1. Ba2Cu3AuSb4 (P-4m2): r2SCAN ρλ figure of merit along the worst transport axis 61.6 ×10⁻¹⁶ Ω m²